Computed values

formula & symmetry & system & method & remark & result & experimental value \\
\hline
Y$_{5}$Pd$_{2}$Tl & I4/mcm & H$_{i}$ center & r²SCAN & - & binding energy of one added H atom 1.23 eV; volume that one added H atom takes up -0.6 Å³; change of the cell's net moment with one H atom added -0.70 μB & - \\
marcasite-type OsP2 & Pnnm & temperature: 300 & r²SCAN & - & share of the heat-carrying phonons' scattering that is by four-phonon collisions at 300 K by the Boltzmann equation in r2SCAN 1 %; free path beyond which half of the heat is carried at 300 K by the Boltzmann equation in r2SCAN 172.7 nm & - \\
ScS & P6$_{3}$/mmc & - & r²SCAN & - & formation energy -2.02 eV per atom & ScS (NaCl type, Fm-3m): formation enthalpy -413 kJ/mol (298 K) \\
low-temperature triclinic IrTe$_{2}$ & - & - & r²SCAN+rVV10 & - & density 10.17 g/cm³; energy above competing phases 32 meV/atom; cohesive energy 4.51 eV/atom; states at Fermi level 0.29 per eV per atom & IrTe2 (P-3m1): density 10.3 g/cm³ (X-ray density) \\
BiSeCl & C2/m & - & r²SCAN+D4 & without LO-TO splitting & highest zone-center phonon frequency 190 cm⁻¹ & - \\
B2 CoAl & Pm-3m & - & rVV10 & - & volume 11.7 Å³ per atom & - \\
CaHI & P4/nmm & - & HSE & - & computed least direct gap 4.48 eV & - \\
Li$_{3}$AlICl$_{5}$ & R3 & - & r²SCAN+rVV10 & - & volume 24.8 Å³ per atom & - \\
ZnInAlO4 & R3m & - & PBE+D4+U & - & volume 11.2 Å³ per atom & - \\
TiCl2F & P42/mmc & - & a study of an altermagnet's splitting in HSE06 (with r²SCAN+rVV10's k-mesh correction) & - & mean altermagnetic splitting in HSE06 0.104 eV & - \\
ordered CaSe$_{0.25}$S$_{0.75}$ & P2/c & - & an optimally tuned hybrid (PBE-based, with a spin-orbit correction) & - & computed excess of the least direct gap over the band gap, by the optimally tuned hybrid 0.00 eV & - \\
Al$_{3}$AsSe$_{2}$S & Amm2 & - & an independent-particle absorption spectrum (r²SCAN+rVV10, shifted to HSE06's gap) & - & birefringence at 589 nm 0.015; refractive index at 589 nm 2.53; computed height of the onset of absorption above the band gap 0.71 eV & - \\